With QSGW with the vertex, we obtain for ordered InAs0.5P0.5 (space group P-4m2) a bandgap Eg (QSGW + vertex) of 0.91 eV and a minimum direct band gap from QSGW with vertex corrections of 0.91 eV.